r2SCAN + spin-orbit coupling predicts that C6H4Br2O2S (Cc) has a valence-band spin splitting Δ$_{v}$ of 1 meV and a spin-orbit-induced spin splitting in the conduction band of 0.00 meV.
r2SCAN + spin-orbit coupling gives C$_{24}$H$_{26}$N$_{2}$O$_{14}$Zn$_{2}$ (P$\bar{1}$, #2) a valence-band spin splitting Δ$_{v}$ of 0.00 meV, a spin-splitting parameter α of the valence band of 0.00 eV Å, a spin-orbit-induced spin splitting in the conduction band of 0.00 meV and a spin-splitting strength α in the conduction band of 0.00 eV Å.
r2SCAN + spin-orbit coupling gives CaCrO4 (Cmcm) a valence-band spin splitting Δ$_{v}$ of 0.00 meV, a spin-splitting parameter α of the valence band of 0.00 eV Å, a spin-orbit-induced spin splitting in the conduction band of 0.00 meV and a spin-splitting strength α in the conduction band of 0.00 eV Å.
r2SCAN + spin-orbit coupling predicts that F$_{5}$O$_{2}$Sc$_{3}$ (Pnma, #62) has a valence-band spin splitting Δ$_{v}$ of 0.00 meV, a spin-splitting parameter α of the valence band of 0.00 eV Å, a spin-orbit-induced spin splitting in the conduction band of 0.00 meV and a spin-splitting strength α in the conduction band of 0.00 eV Å.
r2SCAN + spin-orbit coupling gives C$_{16}$H$_{15}$N$_{5}$O (P$\bar{1}$, #2) a valence-band spin splitting Δ$_{v}$ of 0.00 meV, a spin-splitting parameter α of the valence band of 0.00 eV Å, a spin-orbit-induced spin splitting in the conduction band of 0.00 meV and a spin-splitting strength α in the conduction band of 0.00 eV Å.
r2SCAN + spin-orbit coupling predicts that N$_{2}$O$_{2}$S$_{2}$Se (C2/c, #15) has a valence-band spin splitting Δ$_{v}$ of 0.00 meV, a spin-splitting parameter α of the valence band of 0.00 eV Å, a spin-orbit-induced spin splitting in the conduction band of 0.00 meV and a spin-splitting strength α in the conduction band of 0.00 eV Å.
r2SCAN + spin-orbit coupling predicts that N$_{6}$Na$_{3}$NbTa$_{2}$ (C2/m, #12) has a valence-band spin splitting Δ$_{v}$ of 0.00 meV, a spin-splitting parameter α of the valence band of 0.00 eV Å, a spin-orbit-induced spin splitting in the conduction band of 0.00 meV and a spin-splitting strength α in the conduction band of 0.00 eV Å.
r2SCAN + spin-orbit coupling gives NiSnTh (F$\bar{4}$3m, #216) a valence-band spin splitting Δ$_{v}$ of 0.00 meV and a spin-orbit-induced spin splitting in the conduction band of 0.00 meV.
r2SCAN + spin-orbit coupling predicts that CsLaO$_{3}$Pb (P2$_{1}$/m, #11) has a valence-band spin splitting Δ$_{v}$ of 0.00 meV, a spin-splitting parameter α of the valence band of 0.00 eV Å, a spin-orbit-induced spin splitting in the conduction band of 0.00 meV and a spin-splitting strength α in the conduction band of 0.00 eV Å.
r2SCAN + spin-orbit coupling predicts that C$_{15}$H$_{18}$N$_{2}$O$_{4}$S (P$\bar{1}$, #2) has a valence-band spin splitting Δ$_{v}$ of 0.00 meV, a spin-splitting parameter α of the valence band of 0.00 eV Å, a spin-orbit-induced spin splitting in the conduction band of 0.00 meV and a spin-splitting strength α in the conduction band of 0.00 eV Å.
r2SCAN + spin-orbit coupling predicts that RbPCl6 (C2/c) has a valence-band spin splitting Δ$_{v}$ of 0.00 meV, a spin-splitting parameter α of the valence band of 0.00 eV Å, a spin-orbit-induced spin splitting in the conduction band of 0.00 meV and a spin-splitting strength α in the conduction band of 0.00 eV Å.
r2SCAN + spin-orbit coupling gives CuGaS$_{3}$Zr (Cmcm, #63) a valence-band spin splitting Δ$_{v}$ of 0.00 meV, a spin-splitting parameter α of the valence band of 0.00 eV Å, a spin-orbit-induced spin splitting in the conduction band of 0.00 meV and a spin-splitting strength α in the conduction band of 0.00 eV Å.
r2SCAN + spin-orbit coupling predicts that BaGeO$_{2}$S (Cmcm, #63) has a valence-band spin splitting Δ$_{v}$ of 0.00 meV, a spin-splitting parameter α of the valence band of 0.00 eV Å, a spin-orbit-induced spin splitting in the conduction band of 0.00 meV and a spin-splitting strength α in the conduction band of 0.00 eV Å.
r2SCAN + spin-orbit coupling predicts that cobalt diphosphide (P2$_{1}$/c, #14) has a valence-band spin splitting Δ$_{v}$ of 0.00 meV, a spin-splitting parameter α of the valence band of 0.00 eV Å, a spin-orbit-induced spin splitting in the conduction band of 0.00 meV and a spin-splitting strength α in the conduction band of 0.00 eV Å.
r2SCAN + spin-orbit coupling predicts that C$_{5}$H$_{5}$CoN$_{2}$S$_{2}$ (P2$_{1}$/c, #14) has a valence-band spin splitting Δ$_{v}$ of 0.00 meV, a spin-splitting parameter α of the valence band of 0.00 eV Å, a spin-orbit-induced spin splitting in the conduction band of 0.00 meV and a spin-splitting strength α in the conduction band of 0.00 eV Å.
r2SCAN + spin-orbit coupling gives Br$_{5}$K$_{2}$Tl$_{3}$ (C2/m, #12) a valence-band spin splitting Δ$_{v}$ of 0.00 meV, a spin-splitting parameter α of the valence band of 0.00 eV Å, a spin-orbit-induced spin splitting in the conduction band of 0.00 meV and a spin-splitting strength α in the conduction band of 0.00 eV Å.
r2SCAN + spin-orbit coupling gives Br$_{2}$Cl$_{4}$In$_{2}$Zr (C2/m, #12) a valence-band spin splitting Δ$_{v}$ of 0.00 meV, a spin-splitting parameter α of the valence band of 0.00 eV Å, a spin-orbit-induced spin splitting in the conduction band of 0.00 meV and a spin-splitting strength α in the conduction band of 0.00 eV Å.
r2SCAN + spin-orbit coupling predicts that CdCl$_{2}$O$_{2}$Ra$_{2}$ (C2/m, #12) has a valence-band spin splitting Δ$_{v}$ of 0.00 meV, a spin-splitting parameter α of the valence band of 0.00 eV Å, a spin-orbit-induced spin splitting in the conduction band of 0.00 meV and a spin-splitting strength α in the conduction band of 0.00 eV Å.
r2SCAN + spin-orbit coupling predicts that CsKSb$_{2}$Sn$_{2}$ (P3m1, #156) has a valence-band spin splitting Δ$_{v}$ of 120 meV, a spin-orbit-induced spin splitting in the conduction band of 27 meV and a spin-splitting strength α in the conduction band of 0.92 eV Å.
r2SCAN + spin-orbit coupling gives AtCd$_{2}$KO$_{6}$ (R3, #146) a valence-band spin splitting Δ$_{v}$ of 13 meV, a spin-orbit-induced spin splitting in the conduction band of 1 meV and a spin-splitting strength α in the conduction band of 0.08 eV Å.
r2SCAN + spin-orbit coupling gives IO$_{6}$Pb$_{2}$Rb (P2$_{1}$/c, #14) a valence-band spin splitting Δ$_{v}$ of 0.00 meV, a spin-splitting parameter α of the valence band of 0.00 eV Å, a spin-orbit-induced spin splitting in the conduction band of 0.00 meV and a spin-splitting strength α in the conduction band of 0.00 eV Å.
r2SCAN + spin-orbit coupling predicts that Ca$_{3}$Ga$_{2}$O$_{12}$Si$_{3}$ (Ia$\bar{3}$d, #230) has a valence-band spin splitting Δ$_{v}$ of 0.00 meV, a spin-splitting parameter α of the valence band of 0.00 eV Å, a spin-orbit-induced spin splitting in the conduction band of 0.00 meV and a spin-splitting strength α in the conduction band of 0.00 eV Å.
r2SCAN + spin-orbit coupling predicts that Cs2KLaBr6 (P21/c) has a valence-band spin splitting Δ$_{v}$ of 0.00 meV, a spin-splitting parameter α of the valence band of 0.00 eV Å, a spin-orbit-induced spin splitting in the conduction band of 0.00 meV and a spin-splitting strength α in the conduction band of 0.00 eV Å.
r2SCAN + spin-orbit coupling predicts that rubidium trimolybdate (C2/c, #15) has a valence-band spin splitting Δ$_{v}$ of 0.00 meV, a spin-splitting parameter α of the valence band of 0.00 eV Å, a spin-orbit-induced spin splitting in the conduction band of 0.00 meV and a spin-splitting strength α in the conduction band of 0.00 eV Å.
r2SCAN + spin-orbit coupling predicts that ClF$_{6}$GeTl (P1, #1) has a valence-band spin splitting Δ$_{v}$ of 7 meV, a spin-orbit-induced spin splitting in the conduction band of 0.00 meV and a spin-splitting strength α in the conduction band of 0.09 eV Å.
r2SCAN + spin-orbit coupling gives K2Ge3Br8 (C2/m) a valence-band spin splitting Δ$_{v}$ of 0.00 meV, a spin-splitting parameter α of the valence band of 0.00 eV Å, a spin-orbit-induced spin splitting in the conduction band of 0.00 meV and a spin-splitting strength α in the conduction band of 0.00 eV Å.
r2SCAN + spin-orbit coupling predicts that MgIn2GeO6 (R3) has a valence-band spin splitting Δ$_{v}$ of 8 meV and a spin-orbit-induced spin splitting in the conduction band of 0.00 meV.
r2SCAN + spin-orbit coupling gives wadsleyite (magnesium orthosilicate) (Imma, #74) a valence-band spin splitting Δ$_{v}$ of 0.00 meV, a spin-splitting parameter α of the valence band of 0.00 eV Å, a spin-orbit-induced spin splitting in the conduction band of 0.00 meV and a spin-splitting strength α in the conduction band of 0.00 eV Å.
r2SCAN + spin-orbit coupling predicts that K4Na2SbAs (P-6m2) has a valence-band spin splitting Δ$_{v}$ of 0.00 meV and a spin-orbit-induced spin splitting in the conduction band of 0.00 meV.
r2SCAN + spin-orbit coupling predicts that C$_{6}$Cl$_{2}$N$_{2}$S$_{2}$Se$_{2}$ (P2$_{1}$/c, #14) has a valence-band spin splitting Δ$_{v}$ of 0.00 meV, a spin-splitting parameter α of the valence band of 0.00 eV Å, a spin-orbit-induced spin splitting in the conduction band of 0.00 meV and a spin-splitting strength α in the conduction band of 0.00 eV Å.
r2SCAN + spin-orbit coupling gives Pb4CdTe5 (I4/mmm) a valence-band spin splitting Δ$_{v}$ of 0.00 meV, a spin-splitting parameter α of the valence band of 0.00 eV Å, a spin-orbit-induced spin splitting in the conduction band of 0.00 meV and a spin-splitting strength α in the conduction band of 0.00 eV Å.
r2SCAN + spin-orbit coupling predicts that CsBiZn2Br8 (R-3) has a valence-band spin splitting Δ$_{v}$ of 0.00 meV, a spin-splitting parameter α of the valence band of 0.00 eV Å, a spin-orbit-induced spin splitting in the conduction band of 0.00 meV and a spin-splitting strength α in the conduction band of 0.00 eV Å.